First-principles data

Calculations on SnSi7 [P3m1] with DFT (LDA) yield a cell volume of 170.6 Å³ and a number of formula units Z of 1.